Calculated properties

Calculations on Ni4TiSi3 (nickel titanium silicide) (Cmm2) with HSE yield a unit-cell volume (16 atoms) of 186.5 Å³ and a volume per atom of 11.66 Å³.
With GGA-PBE, we obtain for PdCd intermetallic (P4/mmm) a volume of the conventional unit cell of 34.92 Å³ and a number of atoms in the cell of 2.
With GGA-PBEsol, we obtain for K3NaAg2Te3 (potassium sodium silver telluride) (Amm2) a conventional cell volume (18 atoms) of 517.0 Å³.
With AM05, we obtain for Mo2IrSi3 (molybdenum iridium silicide) (P4/mmm) a unit cell volume of 80.11 Å³ and a number of formula units Z of 1.
With r²SCAN, we obtain for Y12Zn6Sn intermetallic (Im-3) a volume of the unit cell of 1009 Å³ and a number of atoms in the cell of 38.
Calculations on β-H2CoO2 with rev-vdW-DF2 yield a cell volume (Z = 1) of 38.59 Å³.
With r2SCAN+U, we obtain for SrMnNpO5 (P-1) a conventional cell volume (16 atoms) of 242.7 Å³.
With r2SCAN+rVV10, we obtain for SnCdSSe (P4/mmm) a unit cell volume of 93.26 Å³, a number of formula units Z of 1 and a volume per atom of 23.32 Å³.
With r²SCAN, we obtain for InGa2NAsP (Cm) a unit cell volume (Z = 2) of 233.0 Å³.
With r²SCAN, we obtain for InAlTe2 (indium aluminum telluride) (Cm) a volume of the unit cell of 525.3 Å³ and a number of formula units Z of 4.
Calculations on Co3RuAg6Cu6 (Pm) with r²SCAN (remark: doubtful) yield a unit cell volume of 221.8 Å³ and a number of formula units Z of 1.
With HSE, we obtain for K4NiPdTe4 (potassium nickel palladium telluride) (C2/m) a volume of the unit cell (20 atoms) of 646.9 Å³.
Calculations on Sr2Pb intermetallic (Pnma) with r²SCAN yield a unit cell volume (12 atoms) of 469.4 Å³.
With PET-OMAD-S (machine-learned potential), we obtain for TiTa2Ge2 (P4/mbm) a unit cell volume of 159.9 Å³ and a number of atoms in the cell of 10.
With r2SCAN+U, we obtain for CrSbF8 (C2/m) a volume of the conventional unit cell of 614.8 Å³ and a number of formula units Z of 4.
With HSE, we obtain for LiClO4 (Pnma) a conventional cell volume of 294.2 Å³ and a number of atoms in the cell of 24.
Calculations on HfTa2Al4 (I4/mmm) with r2SCAN+SOC yield a conventional cell volume of 241.1 Å³, a number of formula units Z of 2 and a volume per atom of 17.22 Å³.
With GGA-PBEsol, we obtain for Ba2SnTeS6 (Pmn21) a unit cell volume (Z = 2) of 511.3 Å³.
With GGA-PBEsol, we obtain for Pd3Au intermetallic (Cmmm) a unit cell volume (8 atoms) of 121.1 Å³.
With DFT-LDA, we obtain for Sr2Pt5B2 (strontium platinum boride) (P4/mmm) a volume of the conventional unit cell of 152.9 Å³, a number of formula units Z of 1 and a volume per atom of 16.99 Å³.
With GGA-PBEsol, we obtain for TaZrC2 (tantalum zirconium carbide) (P-6m2) a unit cell volume of 48.76 Å³, a number of formula units Z of 1 and a volume per atom of 12.19 Å³.
Calculations on In3MoO6 (indium molybdenum oxide) (R3) with HSEsol yield a volume of the unit cell (hexagonal axes) of 365.4 Å³ and a number of atoms in the cell of 30.
With r2SCAN+rVV10, we obtain for Na3AlSe3 (P21/c) a conventional cell volume (28 atoms) of 687.7 Å³.
With SevenNet-l3i5 (machine-learned potential), we obtain for HfZrCSi (Pm) a cell volume of 122.9 Å³, a number of formula units Z of 2 and a volume per atom of 15.36 Å³.
Calculations on NiGaMo2O8 (P1) with r2SCAN+U yield a volume of the unit cell (24 atoms) of 253.4 Å³.
With GGA-PBEsol, we obtain for TaHf5CN5 (P3m1) a unit-cell volume (12 atoms) of 136.6 Å³.
With BEEF-vdW, we obtain for V5Ir intermetallic (Cmmm) a cell volume V (Z = 2) of 161.9 Å³ and a volume per atom of 13.49 Å³.
With r²SCAN, we obtain for Bi2MgTiO6 (R3) a cell volume (hexagonal axes, Z = 3) of 378.3 Å³.
Calculations on Th2GeN2 (I4/mmm) with r²SCAN yield a cell volume (Z = 2) of 214.6 Å³.
Calculations on In2Ga5P3As4 (R3m) with PET-OMat-S (machine-learned potential) yield a unit cell volume (hexagonal axes, 42 atoms) of 1014 Å³.
Calculations on Ga8Si (Cmce) with r²SCAN yield a volume of the conventional unit cell (Z = 8) of 1367 Å³.
With MACE-MPA-0 (machine-learned potential), we obtain for FeGe2 (iron germanide) (Fmmm) a unit-cell volume of 351.3 Å³ and a number of formula units Z of 8.